PET-OMAD-S (machine-learned potential) run on ScLaO3 (P-6m2, #187) (remark: without LO-TO splitting) finished: top optical phonon = 648 cm-1
hybrid DFT (HSE06) run on KSb4O6Br (P6/mmm, #191) finished: calculated band gap = 3.7 eV
DFT (r2SCAN) run on BaB2O4 (P212121) finished: electronic permittivity by r2SCAN = 2.97
DFT-PBEsol run on B2 GaCo finished: energy of formation = -0.3 eV/atom; vs lab value: formation enthalpy = -71 kJ/mol (B2)